{"formula": "HfNb2CN2", "sg": "I4mm, no. 107", "xc": "hybrid DFT (HSE06)", "remark": "doubtful: it includes the strain energy of another functional's geometry", "enthalpy of formation [eV per atom]": -1.2}
{"formula": "AuMnS2", "sg": "P2/c", "xc": "DFT (LDA)", "remark": "doubtful: it includes the strain energy of another functional's geometry", "enthalpy of formation [eV per atom]": -0.5}
{"formula": "AlSeI", "sg": "C2/m, no. 12", "xc": "vdW-DF3-opt1", "enthalpy of formation [eV per atom]": -0.9}
{"formula": "Mg6VO8", "sg": "Fm-3m, no. 225", "xc": "hybrid DFT (HSE06)", "enthalpy of formation [eV per atom]": -2.8}
{"formula": "Ba3GeS4O", "sg": "R3m", "xc": "DFT (r2SCAN)", "enthalpy of formation [eV per atom]": -2.0}
{"formula": "In2Al3As4Bi", "sg": "R3m, no. 160", "xc": "DFT (r2SCAN)", "enthalpy of formation [eV per atom]": -0.4}
{"formula": "K2TlPaF8", "sg": "I-4m2, no. 119", "xc": "DFT (r2SCAN)", "enthalpy of formation [eV per atom]": -3.5}
{"formula": "PdCuBr6", "sg": "C2/m", "xc": "r²SCAN+rVV10", "remark": "doubtful: it includes the strain energy of another functional's geometry", "enthalpy of formation [eV per atom]": -0.5}
{"formula": "GdNi", "sg": "Cmcm, no. 63", "xc": "PBE0", "enthalpy of formation [eV per atom]": -0.3, "lab value": "formation enthalpy -60 kJ/mol (298 K, high temperature calorimetry)"}
{"formula": "Ca2AgSbSe4", "sg": "P2/m, no. 10", "xc": "r²SCAN+rVV10", "enthalpy of formation [eV per atom]": -1.2}
{"formula": "SrAg2SnSi", "sg": "I4mm, no. 107", "xc": "DFT (r2SCAN)", "enthalpy of formation [eV per atom]": -0.3}
{"formula": "B3NO6", "sg": "P1, no. 1", "xc": "DFT (r2SCAN)", "enthalpy of formation [eV per atom]": -1.9}
{"formula": "CsKNb2O6", "sg": "R3m, no. 160", "xc": "r²SCAN+D3(BJ)-ATM", "enthalpy of formation [eV per atom]": -2.7}
{"formula": "Si2O3Se", "sg": "Ima2", "xc": "r²SCAN+rVV10", "enthalpy of formation [eV per atom]": -2.3}
{"formula": "TlCuRhBr6", "sg": "C2", "xc": "r²SCAN+rVV10", "enthalpy of formation [eV per atom]": -0.5}
{"formula": "Au2InSn3", "sg": "P-4m2", "xc": "optB88-vdW", "enthalpy of formation [eV per atom]": -0.1}